Simulation summary

With PBE, we obtain for CrPtSi (Pnma) a cell volume of 174.5 Å³ and a number of atoms in the cell of 12.

Calculations on C8H24Cu5N34 (P-1, no. 2) with r2SCAN+rVV10 yield a cell volume V of 710.0 Å³, a number of formula units Z of 1 and a volume per atom of 10.00 Å³.

With LDA, we obtain for MgMn2SbBi (P3m1, no. 156) a cell volume (5 atoms) of 96.65 Å³ and a volume per atom of 19.33 Å³.

Calculations on BaNb2V2O11 (R-3m) with PBE yield a unit cell volume (hexagonal axes, 48 atoms) of 776.9 Å³.

Calculations on RuNi2Cu (Cmmm) with LDA yield a cell volume V of 89.17 Å³, a number of atoms in the cell of 8 and a volume per atom of 11.15 Å³.

Calculations on SnPb3O4 (I4mm, no. 107) with r2SCAN+rVV10 yield a volume of the unit cell of 306.8 Å³ and a number of atoms in the cell of 16.

Calculations on ordered Ge0.5Sn0.5O2 (I41md, no. 109) with rigid-ion Morse (force field) yield a unit cell volume (24 atoms) of 256.5 Å³.

Calculations on ordered BaSe0.5Te0.5 (R-3m, no. 166) with r2SCAN+rVV10 yield a conventional cell volume (hexagonal axes) of 473.7 Å³ and a number of atoms in the cell of 12.

Calculations on CsFeOSe (C2/m, no. 12) with r2SCAN yield a volume of the conventional unit cell of 445.3 Å³, a number of formula units Z of 4 and a volume per atom of 27.83 Å³.

With r2SCAN, we obtain for U3AsP3 (Cc) a unit cell volume of 588.8 Å³, a number of atoms in the cell of 28 and a volume per atom of 21.03 Å³.

With PBEsol, we obtain for TaC (P63/mmc, no. 194) a unit cell volume (Z = 2) of 51.58 Å³.

With HSE06, we obtain for PtCd2 (Fm-3m, no. 225) a volume of the conventional unit cell of 263.3 Å³ and a number of formula units Z of 4.